NaZnVF$_{6}$ (P$\bar{3}$1c, #163) by r²SCAN+U → abs(C$_{Q}$) for Zn 6.47 MHz, position of the highest-frequency peak in the zinc NQR spectrum 1.94 MHz, principal component of the electric field gradient at the vanadium site 9.30 ×10²¹ V/m², η of the EFG at V 0.00, abs(C$_{Q}$) for V 11.7 MHz, position of the highest-frequency peak in the vanadium NQR spectrum 2.50 MHz
WMoN (P4/nmm, #129) by DFT (r2SCAN) → lowest ω$_{opt}$(Γ) (< 0 if imaginary) 107.4 1/cm
Ti2FeAl3 (P63/mmc) by DFT (r2SCAN) → shear modulus of elasticity 99.0 GPa, elastic modulus (E) 235 GPa, ν 0.19, ρ$_{calc}$ 4.28 g/cm^3, B 126 GPa, universal anisotropy factor A$_{U}$ 0.00
Li$_{2}$MgIn (Fm$\bar{3}$m, #225) by DFT (r2SCAN) → elastic modulus c$_{11}$ 45.7 GPa, elastic modulus c$_{12}$ 27.1 GPa, elastic modulus c$_{44}$ 45.4 GPa
Cu$_{3}$AsO$_{4}$ (P$\bar{4}$3m, #215) by DFT (r2SCAN) → average volume of copper atoms by Bader partitioning 13.1 Å3, average volume of arsenic atoms by Bader partitioning 8.0 Å3, average volume of oxygen atoms by Bader partitioning 12.1 Å3
KNaTiBr$_{6}$ (P312, #149) by r²SCAN+rVV10 → m$_{e}$* 8.40 m_e
MgNiFeO(PO$_{4}$)$_{2}$ (Pnma, #62) by r²SCAN+U → convex hull distance ΔE$_{hull}$ 89 meV per atom, ρ$_{calc}$ 3.71 g/cm^3
LaFeSi (P4/nmm, #129) by DFT (r2SCAN) → ρ$_{calc}$ 5.97 g/cm^3, energy relative to competing phases 62 meV per atom, atomisation energy per atom 4.90 eV atom⁻¹, electronic density of states at the Fermi level N(E$_{F}$) 0.74 per eV per atom
CaMgCu2Ge2 (P-3m1) by DFT (r2SCAN) → unscreened free-electron (Drude) plasma energy 4.80 eV, lowest principal unscreened plasma frequency 4.40 eV, lowest bulk plasmon energy 14.59 eV, solar absorptance of an opaque sample 47 %, daylight transmission at 10 nm thickness 44 %, width of the hyperbolic frequency range 0.00 eV
BaPdLi$_{2}$ (R$\bar{3}$m, #166) by hybrid DFT (HSE06) → cell volume per atom 25.9 Å³/atom
ScRh$_{4}$Al$_{3}$ (P4/mmm, #123) by DFT (r2SCAN) → principal component of the electric field gradient at the scandium site 0.38 ×10²¹ V/m², η of the EFG at Sc 0.00, abs(C$_{Q}$) for Sc 2.01 MHz, position of the highest-frequency peak in the scandium NQR spectrum 0.430 MHz, principal component of the electric field gradient at the rhodium site -2.47 ×10²¹ V/m², η of the EFG at Rh 0.90
Hf$_{2}$NbAl (P4/mmm, #123) by DFT (r2SCAN) → shear modulus of elasticity 46.5 GPa, elastic modulus (E) 124 GPa, ν 0.33, ρ$_{calc}$ 10.2 g/cm^3, B 120 GPa, universal anisotropy factor A$_{U}$ 2.8
Ni$_{2}$ZrSnO$_{6}$ (R3, #146), FM state by DFT (r2SCAN) → cell volume per atom 11.2 Å³/atom
K$_{3}$NdV$_{2}$O$_{8}$ (P2$_{1}$/m, #11) by DFT (r2SCAN) → nearest-neighbour bond length d(V–O) 1.67 Å, nearest-neighbour bond length d(Nd–O) 2.35 Å, nearest-neighbour bond length d(K–O) 2.58 Å
LaZn$_{4}$ (Cmcm, #63) by DFT (r2SCAN) → unscreened plasma frequency 3.8 eV, root-mean-square Fermi velocity 0.46 ×10⁶ m/s, logarithmic average phonon frequency ω$_{log}$ 10 meV, Allen–Dynes root-mean-square phonon frequency ω$_{2}$ 13 meV, Eliashberg function moment 2∫ω α²F(ω) dω 90 meV², λ-weighted median phonon energy 11 meV
TbCu3Fe4O12 (Im-3) by r²SCAN+U → η of the EFG at Fe 0.00, principal component of the electric field gradient at the oxygen site 8.31 ×10²¹ V/m², η of the EFG at O 0.96, abs(C$_{Q}$) for O 5.14 MHz, position of the highest-frequency peak in the oxygen NQR spectrum 1.37 MHz